Simulation summary

anisotropic Eliashberg theory in r²SCAN run on CaIn6Ni4 [No. 187], spin-orbit: if heavy finished: superconducting temperature by anisotropic Eliashberg theory in r2SCAN, with any correction for spin-orbit coupling = 0.0 K
PBEsol run on ordered K0.5Na0.5TaO3 [No. 225] finished: computed band gap = 2.2 eV
r²SCAN+SOC run on AlCr4NiS8 [No. 216] finished: orbital moments (spins along c, Ni) = 0.087 μB, orbital moments (spins along c, Cr) = -0.018 μB, orbital moments (spins along a, Ni) = 0.044 μB, orbital moments (spins along a, Cr) = -0.016 μB
r²SCAN run on CaYCuSe2S [Cmcm] finished: electrons per atom (filled shells, Y 4d) = 1.9, electrons per atom (filled shells, Cu 3d) = 9.7, band centre from the valence band top (filled shells, Cu 3d) = -2.00 eV, electrons per atom (filled shells, Se 4p) = 4.9, band centre from the valence band top (filled shells, Se 4p) = -2.66 eV, electrons per atom (filled shells, S 3p) = 5.0
r²SCAN run on Heusler AlCu2Zn finished: formation energy = -0.2 eV per atom
r²SCAN run on GaIn4IrLa [No. 123] finished: mean Bader charge (La) = 1.27 e, mean Bader charge (Ir) = -1.38 e, mean Bader charge (In) = 0.17 e, mean Bader charge (Ga) = -0.58 e
r²SCAN run on Al9S16Zn3 [No. 160] finished: permittivity at 633 nm (ε1) = 4.8, permittivity at 633 nm (ε2) = 0.10
r²SCAN+SOC run on Ba4BiInO8 [Cmmm], holes finished: highest power factor over relaxation time (300 K) = 11 ×10¹⁰ W/(m K² s), highest power factor over relaxation time (600 K) = 19 ×10¹⁰ W/(m K² s), highest power factor over relaxation time (900 K) = 23 ×10¹⁰ W/(m K² s)
r²SCAN run on Ag2Au2Sn [P4/mbm] finished: volume = 20 Å³ per atom
r²SCAN run on UPtSn [P-62m] finished: field gradient Vzz (Sn) = 9.02 ×10²¹ V/m²
r²SCAN run on AgGa2Y2 [No. 127] finished: electrons per atom (filled shells, Ga 4p) = 2.4, band centre from the Fermi level (filled shells, Ga 4p) = -2.07 eV
r²SCAN+SOC run on AgInS4Zn2 [No. 121], conduction electrons finished: highest power factor over relaxation time (300 K) = 1.7 ×10¹⁰ W/(m K² s), highest power factor over relaxation time (600 K) = 4.5 ×10¹⁰ W/(m K² s), highest power factor over relaxation time (900 K) = 8.1 ×10¹⁰ W/(m K² s)
r²SCAN+rVV10 run on Cs3NaPt2(CN)8·3H2O [No. 15] finished: field gradient Vzz (Na) = -1.11 ×10²¹ V/m², field gradient's asymmetry (Na) = 0.53, quadrupole coupling size (Na) = 2.79 MHz, highest NQR line (Na) = 1.46 MHz
r²SCAN run on Ge2Ni4Si2Y3 [No. 71] finished: interband ε2 (3 eV) = 14, interband ε2 (5 eV) = 9.2
r²SCAN+U+rVV10 run on CrNp2Cl8 [C2/m] finished: formation energy = -2.1 eV per atom
r²SCAN+U run on Cu2Mn3O24P6Ti [No. 1] finished: electrons per atom (filled shells, P 3p) = 1.0, band centre from the valence band top (filled shells, P 3p) = -5.74 eV, electrons per atom (filled shells, O 2p) = 5.0, band centre from the valence band top (filled shells, O 2p) = -3.56 eV
r²SCAN+rVV10 with HSE06 band edges run on Ga4GeSb2Te [No. 121], Gd on the Ga site (GdGa), growth conditions giving the lowest defect formation energy finished: formation energy with Fermi level in mid gap = 2.47 eV
r²SCAN run on Ca2MgPd [No. 123] finished: formation energy = -0.4 eV per atom
PET-OMat-S (machine-learned potential) run on ordered Hf0.5Ti0.5Cu2Al [No. 187] (remark: without LO-TO splitting) finished: highest zone-center phonon frequency = 333 cm⁻¹
Ziman's formula (on r²SCAN's electron-phonon coupling, with PBEsol's spin-orbit correction) run on HfN5Y4 [No. 12], spin-orbit: if heavy finished: rise of the phonon-limited resistivity with temperature at 300 K in r2SCAN, with any correction for spin-orbit coupling = 0.478 % per K
HSE06 run on Eu2S4Si [No. 11] finished: computed widest gap near the Fermi level = 1.588 eV, computed gap between filled and empty levels = 1.588 eV, largest spin moment on one atom = 6.933 μB
r²SCAN+rVV10 with HSE06 band edges run on ordered RbZnAs0.5P0.5 [No. 187], Ba on the Rb site (BaRb), growth conditions giving the lowest defect formation energy finished: formation energy with Fermi level at valence band top (charge +1) = -0.14 eV, formation energy with Fermi level at valence band top (charge 0) = 1.02 eV
PBEsol run on F4Gd3S2 [No. 139], ε_[001] = -3%, uniaxial finished: lattice constant a = 3.903 Å, lattice constant c = 18.76 Å, density = 7.112 g/cm³, mean distance to the nearest neighbour = 2.484 Å, shortest distance from Gd to its first shell of neighbours = 2.333 Å, longest distance from Gd to its first shell of neighbours = 2.816 Å
r²SCAN run on AlNbZr2 [No. 63], (110) surface finished: work function = 3.8 eV